Calculated properties

Q: What does r2SCAN with independent particles and r2SCAN's gap give for CaCdSe₄C₄N₄ [P-1] (gap: own, wavelength: 589, thickness: 500)?
A: The ε∞ (IPA) is 4.01.

Q: What does r2SCAN with independent particles and r2SCAN's gap give for Sn₂CdMgP₄ [Pc]?
A: The ε∞ (IPA) is 9.34 and the variation of the optical absorption onset with polarisation is 0.12 eV.

Task: estimate the r2SCAN with independent particles and r2SCAN's gap result for MgBi₂Tl₂Te₅ [P3m1] (gap: own, wavelength: 589, thickness: 500).
Answer: ε∞ (IPA) 16.38

Task: estimate the an independent-particle absorption spectrum (r2SCAN, shifted to HSE06's gap) result for Sb₂O₂BrCl [Pm].
Answer: ε∞ (IPA) 4.30, V-number 11.0, variation of the optical absorption onset with polarisation 0.88 eV, double refraction for 350 nm light 1.269, n(350 nm) 2.60 and calculated absorption onset relative to the band gap 0.14 eV

Q: What does an independent-particle absorption spectrum (r2SCAN, shifted to HSE06's gap) give for HgF [I4/mmm]?
A: The ε∞ (IPA) is 4.38 and the calculated absorption onset relative to the band gap is 1.18 eV.

Task: estimate the r2SCAN with independent particles and HSE06's gap result for AgMoO₆As [Pnma].
Answer: ε∞ (IPA) 4.49, V-number 15.4, variation of the optical absorption onset with polarisation 0.13 eV, maximum theoretical power conversion efficiency (PCE) of a solar absorber layer 500 nm thick 1.7 % and absorption coefficient at 589 nm 0.00 per μm

Task: estimate the r2SCAN with independent particles and HSE06's gap result for SnBaF₄ [P4/nmm].
Answer: ε∞ (IPA) 3.02, V-number 24.1, variation of the optical absorption onset with polarisation 0.59 eV, maximum theoretical power conversion efficiency (PCE) of a solar absorber layer 500 nm thick 0.0 % and absorption coefficient at 589 nm 0.00 per μm

Q: What does PBE with independent particles and HSE06's gap give for ErS₂ [P2₁/c] (gap: HSE06, wavelength: 589, thickness: 500)?
A: The ε∞ (IPA) is 9.15.

Task: estimate the r2SCAN with independent particles and HSE06's gap result for SnCu₂Tl₂S₄ [Ibam] (gap: HSE06, wavelength: 589, thickness: 500).
Answer: ε∞ (IPA) 8.17

Task: estimate the r2SCAN with independent particles and HSE06's gap result for LaCu2BS4 [I-42m] (gap: HSE06, wavelength: 589, thickness: 500).
Answer: ε∞ (IPA) 7.59

Q: What does r2SCAN+rVV10 with independent particles and r2SCAN+rVV10's gap give for SnAg₂Br₆ [Cm]?
A: The ε∞ (IPA) is 5.73 and the variation of the optical absorption onset with polarisation is 0.23 eV.

Q: What does r2SCAN+rVV10 with independent particles and HSE06's gap give for BC₂N [Amm2]?
A: The ε∞ (IPA) is 7.67, the variation of the optical absorption onset with polarisation is 0.34 eV and the maximum theoretical power conversion efficiency (PCE) of a solar absorber layer 500 nm thick is 21.7 %.

Q: What does r2SCAN with independent particles and r2SCAN's gap give for TlSbO3 [R-3]?
A: The ε∞ (IPA) is 4.21, the V-number is 12.7 and the variation of the optical absorption onset with polarisation is 0.41 eV.

Q: What does PBE with independent particles and HSE06's gap give for Ti₂HfN₃Br₃ [Pmmn] (gap: HSE06, wavelength: 589, thickness: 500)?
A: The ε∞ (IPA) is 6.22.